PBE predicts that Cs₂IrCl₆ (No. 225) has a unit cell volume of 1183 Å³ and a number of atoms in the cell of 36. SevenNet-0 (machine-learned potential) gives Zr₃HfSb₂As₂ (No. 187) a volume of the conventional unit cell of 358.0 Å³, a number of formula units Z of 2 and a volume per atom of 22.37 Å³. r²SCAN gives AlB3P2As2 (Cmm2) a conventional cell volume of 237.9 Å³ and a number of formula units Z of 2. PET-MAD-S 1.6 (machine-learned potential) predicts that LaIn₃ (No. 221) has a unit-cell volume (4 atoms) of 106.4 Å³.